DFT results

Cl4InLi (C2/m, no. 12); r²SCAN+rVV10; conventional cell volume: 275.4 Å³; number of formula units Z: 2; volume per atom: 22.95 Å³
NScZr (P3m1, no. 156); optB88-vdW; unit cell volume (3 atoms): 48.58 Å³
HfZrO4 (P21); PET-MAD-S 1.6 (machine-learned potential); cell volume: 140.3 Å³; number of atoms in the cell: 12
PdAu2Zn2 (R-3m); r2SCAN; unit cell volume (hexagonal axes): 232.6 Å³; number of atoms in the cell: 15; volume per atom: 15.51 Å³
Mg2SSe2Zn (Imm2, no. 44); r²SCAN+SOC; unit cell volume (12 atoms): 286.2 Å³
Sb2GaN2As (P3m1); MS-B86bl; cell volume V (Z = 1): 114.9 Å³; volume per atom: 19.15 Å³
HgKRbTe (F-43m, no. 216); AM05; cell volume (16 atoms): 582.6 Å³
rock-salt HgO (Fm-3m, no. 225); LDA; unit cell volume (8 atoms): 109.2 Å³